Calculated properties

Calculations on monoclinic Ag₂Au₅Al₂ (C2/m) with r2SCAN yield a nearest-neighbour Au–Al distance of 2.57 Å and a nearest-neighbour Ag–Au distance of 2.82 Å.
With r2SCAN+U, we obtain for triclinic MgTi₃V₅O₁₆ (P1) a nearest-neighbour V–O distance of 1.75 Å, a nearest-neighbour Ti–O distance of 1.83 Å and a nearest-neighbour Mg–O distance of 1.93 Å.
Calculations on tetragonal ordered Hf₀.₇₅Ti₀.₂₅Pd₃ (P4/mmm) with r2SCAN yield a dNN(Pd–Pd) of 2.77 Å, a nearest-neighbour Ti–Pd distance of 2.77 Å and a nearest-neighbour Hf–Pd distance of 2.79 Å.
Calculations on orthorhombic CsNa₅Te₃ (Cmcm) with r2SCAN+rVV10 yield a nearest-neighbour Na–Te distance of 3.04 Å, a dNN(Na–Na) of 3.17 Å and a nearest-neighbour Cs–Te distance of 3.94 Å.